Task: estimate the rev-vdW-DF2 result for 4Hb-tantalum disulfide.
Answer: cell volume V (Z = 4) 227.9 Å³

Task: estimate the r2SCAN result for Hf₅ZrN₄ [C2/m, monoclinic].
Answer: volume of the conventional unit cell 280.0 Å³ and number of atoms in the cell 20

Task: estimate the PET-OMat-S (machine-learned potential) result for C15 CaIr2 [Fd-3m].
Answer: volume of the conventional unit cell (24 atoms) 435.0 Å³ and volume per atom 18.12 Å³

Q: What does PET-OMat-S (machine-learned potential) give for Hf3C2N [I4/mmm]?
A: The cell volume V is 147.0 Å³, the number of formula units Z is 2 and the volume per atom is 12.25 Å³.